First-principles data

| crystal | symmetry | case | method | Sommerfeld coefficient γ [mJ/(mol K²)] |
|---|---|---|---|---|
| MoAs₂ | P6₃/mmc | - | PBEsol+DMFT | 1.215 |
| FeIr₈ | I4/mmm | +3% biaxial strain parallel to (001) | PBEsol+DMFT | 35.325 |